## Ag2 Ge1 Hg1 O1 S1 Te2 (P1, no. 1), biaxial ε$_{∥}$ = +0.5%, (001) plane
PBEsol results
mean atomic volume: 23.2 A^3/atom

## As1 Mn1 Na1 O4 (Pnma, no. 62)
r²SCAN+U results
average QTAIM atomic volume of Na: 8.2 Å^3
average QTAIM atomic volume of Mn: 10.8 Å^3
average QTAIM atomic volume of As: 7.8 Å^3
average QTAIM atomic volume of O: 15.7 Å^3

## Be1 F6 Ho1 K1 (P2$_{1}$/m, no. 11)
r²SCAN results
F$_{vib}$(50 K): 57 meV/atom
F$_{vib}$(100 K): 55 meV/atom
F$_{vib}$(200 K): 43 meV/atom
F$_{vib}$(298 K): 22 meV/atom
F$_{vib}$(600 K): -80 meV/atom
F$_{vib}$(1000 K): -272 meV/atom

## C6H16B2Cl4N2 (P-1), +4.5% biaxial strain in the (001) plane, other dimensions held
r²SCAN+D3(BJ)-ATM results
conduction-band effective mass: 1.17 m₀

## Cd1 H9 K3 Mg2 (P$\bar{3}$m1, no. 164)
r²SCAN results
n-type DOS effective mass: 0.32 m₀
300 K effective density of conduction-band states N$_{C}$: 4.6e+18 cm^-3
energy separation to the next conduction band: 2.32 eV
effective mass (holes): 0.61 m₀
hole DOS mass m$_{dh}$: 1.5 m₀
effective density of states in the valence band at 300 K: 4.7e+19 cm^-3

## Al6 Ba2 Ga3 (P$\bar{6}$2m, no. 189)
r²SCAN results
modulus of the gallium nuclear quadrupole coupling e²Qq/h: 4.55 MHz
highest-frequency Ga NQR line: 2.39 MHz

## Mg2IrIn3 (P63/mmc)
r²SCAN results
L* value: 80
a* value: -2
yellowness (b*): -4
chroma in the CIE L*a*b* colour space: 4

## Ba1 La1 O5 Ti2 (P4/mmm, no. 123)
r²SCAN+U results
bulk modulus: 154 GPa

## Al2 Cu2 Se1 Te3 (C2, no. 5), Cr$_{\mathrm{Cu}}$ defect
r²SCAN+rVV10 with HSE06 band edges results
E$_{ZPL}$ (electron capture, initial charge +1): 1.46 eV
structural relaxation energy after a defect of charge +1 captures an electron: 0.12 eV
mean phonon energy ħω for electron capture at q = +1: 23 meV
lower bound on the Huang–Rhys factor S for electron capture in charge state +1: 5.3
classical barrier for nonradiative electron capture in the +1 charge state: 3.68 eV
PL peak position for radiative electron capture by the +1 charge state: 1.34 eV

## Hg1 Mg3 Te4 (P$\bar{4}$3m, no. 215)
optB88-vdW results
calculated band gap: 1.31 eV

## Ga2Al2GeO8 (C2/m)
r²SCAN shifted to the HSE06 gap results
RI (long-wavelength limit): 1.76
ε$_{∞}$: 3.09
refractive index n (λ = 589 nm): 1.78
long-wavelength birefringence: 0.050
birefringence Δn at 589 nm: 0.051
Abbe number V$_{d}$: 60

## Al3 As1 In1 Sb3 (P3m1, no. 156)
HSE06 results
calculated E$_{g}$ (direct): 0.272 eV

## spinel Y2MgS4 (Fd-3m), Zr on Y's site, in the growth that favours it most
r²SCAN with HSE06 band edges results
remark: further charges may be stable
energy of defect formation with the Fermi level at the gap centre: -0.61 eV

## Ge4 O9 Sr1 (P321, no. 150)
r²SCAN results
density: 4.87 g/cc
decomposition energy ΔE$_{d}$ (compound minus competing phases): -7 meV/atom
energy of cohesion: 5.14 eV per atom

## F1 I3 Pd1 Rb2 (Amm2, no. 38)
r²SCAN+rVV10 results
average QTAIM atomic volume of Rb: 27.6 Å^3
average QTAIM atomic volume of Pd: 24.1 Å^3
average QTAIM atomic volume of I: 47.1 Å^3
average QTAIM atomic volume of F: 16.8 Å^3

## SiGeS4 (P21)
rVV10 results
conduction-band effective mass: 0.90 m₀